| crystal | symmetry | functional | net magnetic moment [μB per formula unit] |
|---|---|---|---|
| rock-salt BaO | Fm-3m | r2SCAN+rVV10 | 0.00 |
| CaZnGa4 | Cmcm | r²SCAN | 0.00 |